## Rh(111)/Y$_2$SiO$_5$(11$\bar{1}$) contact
r2SCAN+rVV10 with HSE06 band edges results
remark: this method failed a lab check: a barrier's change between two metals on one substrate
Schottky barrier height for electrons: 2.91 eV
Schottky barrier height for holes: 3.65 eV

## Li(110) on SrF$_2$(111)
r2SCAN+rVV10 with HSE06 band edges results
Schottky barrier height for electrons: 1.56 eV